DFT results

crystal & space group & case & method & remark & result & observed \\
\hline
Ba$_2$Sr$_3$Pd & Immm, No. 71 & ε$_{biax}$ = -1.6% in the (001) plane & r2SCAN & - & lowest ω$_{opt}$(Γ) (< 0 if imaginary) 30.02 cm^-1 & - \\
CaPd(PO4)2 & P-3 & - & r2SCAN & - & G 40.9 GPa; elastic modulus (E) 103 GPa; Poisson's ratio 0.26; density ρ 4.07 g/cc; bulk modulus under hydrostatic loading 72.1 GPa; A^U 0.34 & - \\
KYTeSe & R3m, No. 160 & - & r²SCAN+rVV10 & - & n-type DOS effective mass 1.4 m0; effective conduction band density of states (300 K) 4.3e+19 per cm³; gap to the next-higher conduction band 1.99 eV; hole eff. mass 0.63 m0; density of states effective mass of holes 1.3 m0; effective DOS N$_v$ (T = 300 K) 3.5e+19 per cm³ & - \\
Sc$_6$Ga$_2$N & Fm-3m, No. 225 & ε$_{biax}$ = +1% in the (001) plane & PBEsol & - & average volume per atom 18.5 Å3/atom & - \\
Na4MgSi2Se6 & C2 & - & r2SCAN & - & r2SCAN-BTE phonon thermal conductivity at 300 K, maximised over all directions 1.35 W/m-K & - \\
ThPo2 & P-3m1 & - & r²SCAN+rVV10 & - & in-plane (ab) hole effective mass 2.0 m0; hole effective mass along [001] 0.39 m0 & - \\
B1 thorium monoselenide & - & - & r2SCAN & - & density ρ 9.84 g/cc; cohesive energy 5.95 eV per atom; density of states at the Fermi energy 0.718 per eV per atom & density 10.16 g/cm³ (NaCl type, X-ray density, X-ray diffraction) \\
AuGa$_2$ on gallium nitride (0001) & - & - & r²SCAN with HSE06 band edges & this method failed its lab check & n-type SBH 1.07 eV; p-type SBH 2.08 eV & - \\
Ba$_3$GaO$_4$F & I4/mcm, No. 140 & - & r2SCAN & - & average volume per atom 17.0 Å3/atom & - \\
MgPt$_2$Si$_2$ & C2/m, No. 12 & - & r2SCAN & - & elastic constant C$_{11}$ 267 GPa; elastic constant C$_{12}$ 105 GPa; elastic constant C$_{13}$ 84.4 GPa; elastic constant C$_{22}$ 310 GPa; elastic constant C$_{23}$ 89.1 GPa; elastic constant C$_{33}$ 211 GPa & - \\
pyrite-type GeN2 & Pa-3 & Cl substituting for Ge, 1 in 8 & PBEsol & - & substitutional energy 7.22 eV & - \\
perovskite LaZrO$_2$N & - & - & r2SCAN & - & √⟨u_a²⟩ of O at 298 K 0.081 Å; b-axis RMS displacement of O at 298 K 0.101 Å; r.m.s. amplitude of thermal vibration of O along the c-axis at T = 298 K 0.083 Å; √⟨u_a²⟩ of N at 298 K 0.106 Å; b-axis RMS displacement of N at 298 K 0.060 Å; r.m.s. amplitude of thermal vibration of N along the c-axis at T = 298 K 0.094 Å & - \\
BaIn$_2$ & Imma, No. 74 & - & r²SCAN + SOC & The undoped crystal's own electrons and holes change the coefficient by 10 μV/K or more up to 10²¹ per cm³ at 300 K, up to 10²¹ at 600 K and up to 10²¹ at 900 K, and the second set's often at heavier doping and lower temperature too. Those values hang on the overlap, and on giving electrons and holes the same relaxation time. r2SCAN can close a real gap. HSE06 gives these bands no gap & intrinsic thermopower at 300 K with a scattering rate proportional to the density of states -10 μV/K; intrinsic thermopower at 600 K with a scattering rate proportional to the density of states -15 μV/K; intrinsic thermopower at 900 K with a scattering rate proportional to the density of states -10 μV/K & - \\
Hf$_3$Pd$_{12}$Al & P4/mmm, No. 123 & - & r2SCAN & - & color coordinate L* 82; color coordinate a* -3; CIE 1976 b* coordinate -2; CIE 1976 a,b chroma 3 & - \\
Mg$_2$Ag$_5$Zn$_2$ & P-6m2, No. 187 & - & r2SCAN & - & orbital-resolved DOS at E$_F$ for Ag 4d (eV⁻¹ per Ag atom) 0.031; orbital-resolved DOS at E$_F$ for Zn 3d (eV⁻¹ per Zn atom) 0.004 & - \\
RbTmO$_2$(10-14) with a magnesium antimonide (0001) overlayer & - & - & r²SCAN+rVV10 & - & W$_{sep}$ 1.01 J/m2; minimum interfacial distance 1.96 Å; interface dipole potential 2.05 eV & - \\
CuCr(PO4)2 & P21/m & - & r²SCAN+U & - & ⟨ω$_{ph}$⟩ 489 cm^-1; Debye temperature from the mean phonon frequency 938 K; widest phononic band gap 194 cm^-1; ZPE 90.9 meV per atom; c$_V$(298 K) 0.639 J/(g K) & - \\
Mn$_{23}$C$_6$ & Fm-3m, No. 225 & under 6 GPa pressure & r2SCAN & doubtful & DOS within ~0.4 eV of E$_F$ 0.755 states/eV per atom; spin polarization near the Fermi level 0.39 %; max. atomic spin moment m$_s$ 3.361 Bohr magnetons & - \\
CsTlAl$_2$Cl$_8$ & R-3, No. 148 & - & r²SCAN shifted to the HSE06 gap + SOC & - & n$_∞$ 1.69; electronic contribution to the dielectric constant 2.86; n(589 nm) 1.72; zero-frequency electronic birefringence Δn(0) 0.004; birefringence (λ = 589 nm) 0.004; reciprocal dispersive power 38 & - \\
copper barium tin selenide & Ama2, No. 40 & holes & r²SCAN + SOC & The undoped crystal's own electrons and holes change the coefficient by 10 μV/K or more up to 10¹⁹ per cm³ at 900 K, and the second set's often at heavier doping and lower temperature too. Those values, of which some even have their sign reversed, hang on the gap, and on giving electrons and holes the same relaxation time. r2SCAN usually makes a gap too narrow & 900 K Seebeck coefficient when doped to 1e+18 carriers per cubic centimeter -114 μV/K; 900 K Seebeck coefficient when doped to 1e+19 carriers per cubic centimeter 505 μV/K; 900 K Seebeck coefficient when doped to 1e+20 carriers per cubic centimeter 370 μV/K; 900 K Seebeck coefficient when doped to 1e+21 carriers per cubic centimeter 178 μV/K & - \\
titanium(IV) carbonate (001) & P2$_1$/c, No. 14 & terminated by half a layer of O over C, from the bulk band edges & HSE06 & - & surface IP 8.76 eV & - \\
TiAl-terminated Ti$_3$AlN(111) covered by nickel(111) & - & - & r²SCAN+rVV10 & this method failed its lab check & W$_{sep}$ 5.19 J/m2; work of adhesion (limited to the metal's work of cohesion) 4.94 J/m2; equilibrium contact angle 0 degrees & - \\
CH6F6N3As & R-3m & at 6 GPa & r²SCAN+D3(BJ) & - & lattice constant a 8.010 Å; unit-cell parameter c 14.44 Å; density ρ 3.092 g/cc; change in cell volume -16.42 % & - \\
Ti$_3$CoIr$_2$GaAl$_2$ & Amm2, No. 38 & - & r2SCAN & - & orbital-resolved DOS at E$_F$ for Ti 3d (eV⁻¹ per Ti atom) 0.44; orbital-resolved DOS at E$_F$ for Co 3d (eV⁻¹ per Co atom) 0.46; orbital-resolved DOS at E$_F$ for Ir 5d (eV⁻¹ per Ir atom) 0.16; orbital-resolved DOS at E$_F$ for Ga 4s (eV⁻¹ per Ga atom) 0.009; orbital-resolved DOS at E$_F$ for Ga 4p (eV⁻¹ per Ga atom) 0.25; orbital-resolved DOS at E$_F$ for Al 3p (eV⁻¹ per Al atom) 0.27 & - \\
TiTaB4 & P6/mmm & - & r2SCAN & - & NN B–B separation 1.77 Å; minimum titanium–boron bond distance d$_{min}$ 2.37 Å; minimum tantalum–boron bond distance d$_{min}$ 2.43 Å & - \\
Ti$_2$GeO$_6$ & Ibam, No. 72 & holes & r²SCAN + SOC & The holes are so heavy that they may hop rather than move in bands, which the calculation assumes & 600 K Seebeck coefficient when doped to 1e+18 carriers per cubic centimeter 820 μV/K; 600 K Seebeck coefficient when doped to 1e+19 carriers per cubic centimeter 621 μV/K; 600 K Seebeck coefficient when doped to 1e+20 carriers per cubic centimeter 423 μV/K; 600 K Seebeck coefficient when doped to 1e+21 carriers per cubic centimeter 226 μV/K & - \\
Ca$_5$Ag$_2$Sn & I4/mcm, No. 140 & - & r2SCAN & - & calculated E$_{gap}$ 0.00 eV & - \\
Au$_4$Sn$_2$Bi$_3$ & C2/m, No. 12 & - & r²SCAN+rVV10 & - & bandwidth of hyperbolic dispersion 0.00 eV; interband ε$_2$ averaged over 800–2500 nm 69 & - \\
ErPtSn & P-62m, No. 189 & - & r2SCAN & metallic, and in good metals electrons carry most of the heat & electron thermal conductivity k$_e$ at 300 K (WF law) 24 W/m-K; bulk/shear modulus ratio 2.02; speed of longitudinal sound waves 4.04 km/s; transverse acoustic velocity 2.21 km/s; Debye sound velocity v$_D$ 2.46 km/s; Debye temperature 265 K; lower limit of lattice thermal conductivity 0.62 W/m-K & - \\
CoPtO$_4$ & P2$_1$/c, No. 14 & - & HSE06 & - & largest absolute integrated magnetization in any Pt atomic sphere 0.27 Bohr magnetons; largest absolute integrated magnetization in any O atomic sphere 0.18 Bohr magnetons & - \\
MgHg$_2$Zn$_3$Te$_6$ & Pmm2, No. 25 & under 3 GPa pressure & HSE06 & - & electron band mass 0.11 m0 & - \\
silver thiogallate (102) & P2$_1$/c, No. 14 & - & r2SCAN & perhaps lowered by a distortion & surface energy per unit area 0.36 J/m2 & - \\